DFT results

TiRuNiAl (F-43m) / optB88-vdW / lowest optical phonon at the zone centre (negative if imaginary) 186.8 cm⁻¹
WSi (P4/nmm), +1% uniaxial strain along [100] / LDA / lowest optical phonon at the zone centre (negative if imaginary) 169.9 cm⁻¹